Simulation summary

| Compound | Symmetry | Theory | Result |
|---|---|---|---|
| α-SrTa$_{2}$O$_{6}$ | - | r2SCAN | hole mass (along b) 5.1 m_e; hole mass (along a) 8.8 m_e; hole mass (along c) 14 m_e |
| orthorhombic Ba$_{2}$MgSbAs | Cmc2$_{1}$ | r2SCAN+rVV10 | hole mass (along a) 0.45 m_e; hole mass (along b) 0.77 m_e; hole mass (along c) 1.0 m_e |
| orthorhombic Rb$_{2}$NiPd$_{2}$S$_{4}$ | Fmmm | r2SCAN | hole mass (along a) 15 m_e; hole mass (along b) 15 m_e; hole mass (along c) 28 m_e |
| monoclinic SrNi$_{2}$F$_{8}$ | C2 | r2SCAN+U | hole mass (at 3° from c) 2.2 m_e; hole mass (along b) 3.3 m_e; hole mass (at 3° from the normal to the bc plane) 8.2 m_e |
| triclinic NpPuO$_{6}$ | P$\bar{1}$ | r2SCAN+rVV10 | hole mass (along [11−1]) 3.9 m_e; hole mass (at 8° from a) 24 m_e |
| triclinic C$_{10}$H$_{9}$BrCuNS | P$\bar{1}$ | r2SCAN+rVV10 | hole mass (at 14° from [011]) 23 m_e |
| rhombohedral Na$_{3}$(CO$_{3}$)Cl | R$\bar{3}$c | r2SCAN | hole mass (in the ab plane) 7.6 m_e; hole mass (along c) 14 m_e |
| orthorhombic Li$_{5}$NAt$_{2}$ | Immm | r2SCAN | hole mass (along c) 2.8 m_e; hole mass (along a) 3.5 m_e; hole mass (along b) 29 m_e |
| Magnéli phase V$_{6}$O$_{11}$ | - | r2SCAN+U | hole mass (at 14° from b) 2.8 m_e; hole mass (at 15° from the normal to the bc plane) 9.2 m_e; hole mass (at 4° from the normal to the ab plane) 12 m_e |
| trigonal Ba$_{2}$FeNbO$_{6}$ | P$\bar{3}$m1 | r2SCAN+U | hole mass (in the ab plane) 4.3 m_e; hole mass (along c) 3.4 m_e |
| Li4Br3Cl | Pmn21 | r2SCAN | hole mass (along c) 2.0 m_e; hole mass (along a) 4.0 m_e; hole mass (along b) 6.5 m_e |
| trigonal NaBaTbBr$_{6}$ | P$\bar{3}$1c | r2SCAN+rVV10 | hole mass (in the ab plane) 14 m_e; hole mass (along c) 1.8 m_e |
| orthorhombic Cs$_{2}$Pt(CN)$_{4}$ | Imma | r2SCAN | hole mass (along a) 0.58 m_e |
| rhombohedral MnZrF$_{6}$ | R$\bar{3}$ | r2SCAN+U | hole mass (in the ab plane) 16 m_e |
| monoclinic Zn$_{2}$Mn$_{3}$O$_{8}$ | C2/m | r2SCAN+U | hole mass (along b) 1.5 m_e; hole mass (at 8° from the normal to the bc plane) 2.9 m_e; hole mass (at 8° from c) 15 m_e |
| C12H28B10Si2 | C2/m | r2SCAN+rVV10 | hole mass (normal to the bc plane) 2.1 m_e; hole mass (along b) 6.3 m_e; hole mass (along c) 8.7 m_e |
| orthorhombic Sr$_{4}$Fe$_{4}$O$_{11}$ | Cmmm | r2SCAN+U | hole mass (along a) 0.63 m_e; hole mass (along c) 0.96 m_e; hole mass (along b) 1.2 m_e |
| monoclinic BaAcBS$_{4}$ | P2$_{1}$/m | r2SCAN | hole mass (along b) 0.34 m_e; hole mass (at 4° from the normal to the bc plane) 4.0 m_e; hole mass (at 4° from c) 5.5 m_e |
| triclinic C$_{10}$H$_{8}$AgCuN$_{5}$O$_{8}$ | P$\bar{1}$ | r2SCAN+rVV10 | hole mass (along b) 6.9 m_e |
| orthorhombic Sr$_{3}$Ga$_{2}$P$_{4}$ | Pnnm | r2SCAN+rVV10 | hole mass (along c) 0.20 m_e; hole mass (along b) 0.68 m_e; hole mass (along a) 6.5 m_e |
| monoclinic C$_{9}$H$_{6}$O$_{4}$ | P2$_{1}$/c | r2SCAN+rVV10 | hole mass (along a) 2.5 m_e; hole mass (along b) 48 m_e |
| triclinic C$_{8}$H$_{18}$BrNO$_{2}$SZn | P$\bar{1}$ | r2SCAN+rVV10 | hole mass (at 19° from a) 6.0 m_e; hole mass (at 14° from [110]) 10 m_e; hole mass (at 11° from the normal to the ab plane) 47 m_e |
| K2MnBr2F2 | I4/mmm | r2SCAN+U | hole mass (in the ab plane) 5.8 m_e; hole mass (along c) 1.4 m_e |
| Zn3(TeO3)2Cl2 | C2/m | r2SCAN+rVV10 | hole mass (along b) 0.76 m_e; hole mass (at 10° from [10−1]) 4.5 m_e; hole mass (at 2° from [101]) 25 m_e |